We ran r²SCAN on Ba4LaRu3O12 (C2/m) and found that its energy above hull is 3 meV/atom, its cohesive energy is 5.60 eV/atom and its density is 6.45 g/cm³. We ran r²SCAN+rVV10 on C12H10BrNO (P-1) and found that its energy above hull is 287 meV/atom, its cohesive energy is 5.04 eV/atom and its density is 1.68 g/cm³. We ran r²SCAN on lanthanum uranium oxide (La$_{6}$UO$_{12}$) (R$\bar{3}$) and found that its energy above hull is 0.0 meV/atom, its cohesive energy is 7.06 eV/atom, its density is 6.62 g/cm³ and its formation energy with spin-orbit coupling is -3.747 eV/atom. When K2Cr2GeSe6 (C2/m) is calculated with r²SCAN+rVV10, the energy above hull is 39 meV/atom, the cohesive energy is 3.60 eV/atom and the density is 4.42 g/cm³. We ran r²SCAN on scandium gallium aluminum oxide (ScGa$_{2}$AlO$_{6}$) (C2/c) and found that its energy above hull is 36 meV/atom, its cohesive energy is 5.83 eV/atom and its density is 4.75 g/cm³. We ran r²SCAN+U+rVV10 on manganese chloride (MnCl$_{2}$) (P$\bar{3}$m1) and found that its energy above hull is 0.0 meV/atom and its density is 3.05 g/cm³. Experiment gives MnCl2 (R-3m) a density of 2.98 g/cm³ (given as specific gravity). When Na2Cu2PuS4 (C2/m) is calculated with r²SCAN, the energy above hull is 0.0 meV/atom, the cohesive energy is 4.00 eV/atom, the density is 5.06 g/cm³ and the formation energy with spin-orbit coupling is -1.233 eV/atom. We ran r²SCAN+rVV10 on cesium cerium promethium sulfide (Cs$_{4}$CePm$_{3}$S$_{8}$) (R$\bar{3}$m) and found that its energy above hull is 3 meV/atom, its density is 4.62 g/cm³ and its net moment without the 4f moments of Pm is 1 μB per formula unit. We ran r²SCAN+rVV10 on Cr$_{2}$SeS$_{3}$ (P3m1) and found that its energy above hull is 227 meV/atom, its cohesive energy is 3.89 eV/atom and its density is 4.34 g/cm³. We ran r²SCAN on lithium silver oxide (LiAgO$_{2}$) (P4$_{2}$/mmc) and found that its energy above hull is 0.0 meV/atom, its cohesive energy is 3.43 eV/atom and its density is 5.29 g/cm³. When C$_{11}$H$_{8}$Cl$_{2}$N$_{2}$OZn (C2/c) is calculated with r²SCAN+rVV10, the energy above hull is 247 meV/atom, the cohesive energy is 5.03 eV/atom and the density is 1.85 g/cm³. When sodium calcium yttrium bromide (NaCa$_{2}$YBr$_{8}$) (P2/m) is calculated with r²SCAN+rVV10, the energy above hull is 18 meV/atom, the cohesive energy is 3.96 eV/atom and the density is 3.63 g/cm³. We ran r²SCAN on TlRuTeO$_{6}$ (P312) and found that its energy above hull is 24 meV/atom, its cohesive energy is 4.11 eV/atom, its density is 6.07 g/cm³ and its formation energy with spin-orbit coupling is -1.000 eV/atom. When CeTeCl (P4/nmm) is calculated with r²SCAN+rVV10, the energy above hull is 0.0 meV/atom, the cohesive energy is 4.94 eV/atom and the density is 6.07 g/cm³. When scandium americium tantalum oxide (ScAm$_{2}$TaO$_{7}$) (Imma) is calculated with r²SCAN, the energy above hull is 0.0 meV/atom, the cohesive energy is 6.74 eV/atom, the density is 9.41 g/cm³ and the formation energy with spin-orbit coupling is -3.446 eV/atom. When lithium tantalum oxide (LiTaO$_{3}$) (P4mm) is calculated with r²SCAN, the energy above hull is 93 meV/atom, the cohesive energy is 6.46 eV/atom, the density is 6.35 g/cm³ and the formation energy with spin-orbit coupling is -2.850 eV/atom. Experiment gives LiTaO3 (R3c) a density of 7450 kg/m³ (single crystal, trigonal 3m). Experiment gives LiTaO3 (hexagonal, R3c) a formation enthalpy of -1419.2 kJ/mol (298 K). We ran r²SCAN+U on sodium strontium vanadium fluoride (NaSrVF$_{6}$) (P312) and found that its energy above hull is 22 meV/atom and its density is 3.42 g/cm³. When cesium manganese zirconium fluoride (CsMnZrF$_{7}$) (Cmcm) is calculated with r²SCAN+U, the energy above hull is 0.0 meV/atom and the density is 4.33 g/cm³. We ran r²SCAN+rVV10 on HgPuH$_{2}$Cl$_{8}$ (P$\bar{1}$) and found that its energy above hull is 44 meV/atom, its cohesive energy is 2.91 eV/atom, its density is 4.03 g/cm³ and its formation energy with spin-orbit coupling is -1.282 eV/atom. When chromium protactinium oxide (CrPaO$_{4}$) (Pbcn) is calculated with r²SCAN+U, the energy above hull is 0.0 meV/atom, the density is 7.70 g/cm³ and the formation energy with spin-orbit coupling is -3.322 eV/atom. We ran r²SCAN on NaMgCl3 (R-3) and found that its energy above hull is 6 meV/atom, its cohesive energy is 3.47 eV/atom and its density is 2.24 g/cm³. When Ra$_{4}$ScWReO$_{12}$ (R3m) is calculated with r²SCAN, the energy above hull is 0.0 meV/atom, the cohesive energy is 5.99 eV/atom, the density is 8.89 g/cm³ and the formation energy with spin-orbit coupling is -2.855 eV/atom. When CsScGeSe$_{3}$ (P2$_{1}$/m) is calculated with r²SCAN+rVV10, the energy above hull is 11 meV/atom, the cohesive energy is 4.23 eV/atom and the density is 4.53 g/cm³. When francium sodium manganese hydride (Fr$_{2}$NaMnH$_{6}$) (P$\bar{3}$m1) is calculated with r²SCAN, the energy above hull is 4 meV/atom, the density is 4.51 g/cm³ and the formation energy with spin-orbit coupling is -0.201 eV/atom.